| crystal | method | shortest distance across [Å] |
|---|---|---|
| SiO₂(100) (P4₁2₁2)/GaP(110) (F4̄3m) junction | r2SCAN+rVV10 | 1.66 |